- Au2 F8 Zn1 (P2_1/c): r²SCAN nearest neighbours (Au–F) 1.90 Å, nearest neighbours (Zn–F) 2.00 Å